{"formula": "gamma-titanium monoaluminide", "sg": "P4/mmm, tetragonal", "case": "at 4 GPa", "xc": "vdW-DF-cx", "resistivity times mean free path, ρλ (in the basal plane) [10⁻¹⁶ Ω m²]": 7.862, "resistivity times mean free path, ρλ (along c) [10⁻¹⁶ Ω m²]": 10.08}
{"formula": "NiAl", "sg": "P-6m2", "xc": "PBE", "resistivity times mean free path, ρλ (in the basal plane) [10⁻¹⁶ Ω m²]": 14.30, "resistivity times mean free path, ρλ (along c) [10⁻¹⁶ Ω m²]": 6.509}
{"formula": "TiWC", "sg": "P3m1", "xc": "r2SCAN", "resistivity times mean free path, ρλ (in the basal plane) [10⁻¹⁶ Ω m²]": 56.21, "resistivity times mean free path, ρλ (along c) [10⁻¹⁶ Ω m²]": 46.10}
{"formula": "MoSi₂C₃", "sg": "P3m1, trigonal", "xc": "PBEsol", "resistivity times mean free path, ρλ (in the basal plane) [10⁻¹⁶ Ω m²]": 20.57, "resistivity times mean free path, ρλ (along c) [10⁻¹⁶ Ω m²]": 99.60, "Poisson's ratio (Hill average)": 0.265, "longitudinal speed of sound in a polycrystal [km/s]": 9.132, "transverse speed of sound in a polycrystal [km/s]": 5.165, "elastic Debye temperature [K]": 767.0}
{"formula": "Ag₂CuIn", "sg": "I-4m2, tetragonal", "xc": "PBEsol", "resistivity times mean free path, ρλ (in the basal plane) [10⁻¹⁶ Ω m²]": 8.392, "resistivity times mean free path, ρλ (along c) [10⁻¹⁶ Ω m²]": 8.441, "Poisson's ratio (Hill average)": 0.396}
{"formula": "VWC", "sg": "I-4m2, tetragonal", "xc": "PBEsol", "resistivity times mean free path, ρλ (in the basal plane) [10⁻¹⁶ Ω m²]": 8.482, "resistivity times mean free path, ρλ (along c) [10⁻¹⁶ Ω m²]": 29.33, "Poisson's ratio (Hill average)": 0.263, "longitudinal speed of sound in a polycrystal [km/s]": 6.094, "transverse speed of sound in a polycrystal [km/s]": 3.458, "elastic Debye temperature [K]": 505.3}
{"formula": "Zr₂VCN₂", "sg": "I4mm, tetragonal", "xc": "PBEsol", "remark": "doubtful", "resistivity times mean free path, ρλ (in the basal plane) [10⁻¹⁶ Ω m²]": 7.313, "resistivity times mean free path, ρλ (along c) [10⁻¹⁶ Ω m²]": 19.14, "Poisson's ratio (Hill average)": 0.248, "longitudinal speed of sound in a polycrystal [km/s]": 8.333, "transverse speed of sound in a polycrystal [km/s]": 4.825, "elastic Debye temperature [K]": 714.2}